MACE-MPA-0 (machine-learned potential) gives Bi₂FeAlO₆ (R3) (remark: not the ground state) a volume of the conventional unit cell (hexagonal axes) of 370.7 Å³ and a number of atoms in the cell of 30.
r²SCAN gives LiSc₂O₃H (Immm) a volume of the conventional unit cell (14 atoms) of 121.5 Å³.